{"compound": "rock-salt zirconium monosulfide", "space_group": "Fm3̄m", "method": "r2SCAN", "volume of the unit cell [Å³]": 142.7, "number of atoms in the cell": 8}